crystal, space group, functional, result
TlCl2Br, Cm, vdW-DF-cx, cell volume V (16 atoms) 477.5 Å³
iron(II) sulfate (FeSO4), "C2/c, monoclinic", DFT-PBEsol, unit cell volume 342.7 Å³; number of formula units Z 4
MnO4SiSr, "P212121, orthorhombic", PBE+U, cell volume 396.8 Å³; number of atoms in the cell 28; volume per atom 14.17 Å³
icosahedral boron arsenide (B6As), -, DFT-r2SCAN, "unit cell volume (hexagonal axes, Z = 6) 387.7 Å³"